Simulation summary

crystal, case, theory, remark, result
H as an interstitial at the interface of MoSi2(110) on Si(111), 1.95×10¹⁴ per cm², HSE06 hybrid DFT, the contact is strongly strained; an idealized interface; the same calculation in r2SCAN failed its lab check, segregation energy from bulk Si -1.72 eV; impurity segregation energy (interface minus bulk MoSi2) -1.31 eV; impurity energy in bulk MoSi2 relative to bulk silicon -0.41 eV
Bi replacing Ge or Si at the interface between Ge and the Si(110) substrate, 1.59·10¹⁴ at./cm², HSE06 hybrid DFT, -, segregation energy from bulk Si -0.02 eV; segregation energy from bulk Ge 0.03 eV; E(impurity in Ge) − E(impurity in Si) -0.05 eV
Si0.5Ge0.5/Ge(001) heterojunction with an interfacial Ge or Si atom replaced by C, 1.55·10¹⁴ at./cm², HSE06 hybrid DFT, the alloy is an ordered stand-in, segregation energy from bulk Ge -0.21 eV; impurity segregation energy (interface minus bulk Si0.5Ge0.5) -0.05 eV; impurity energy in bulk Si0.5Ge0.5 relative to bulk germanium -0.16 eV; band offset shift (Si0.5Ge0.5 − Ge) 0.01 eV
Si impurity on the Ga site at the interface between HfN(111) and GaN(0001), 0.71·10¹⁴ at./cm², r2SCAN meta-GGA, the reference site may not be converged; an idealized interface; this method failed its lab check on Si and Ge, impurity segregation energy (interface minus bulk GaN) -0.75 eV